CaMg3Bi2N6 (P1, triclinic) / r2SCAN meta-GGA / lowest optical phonon at the zone centre (negative if imaginary): 97.21 cm⁻¹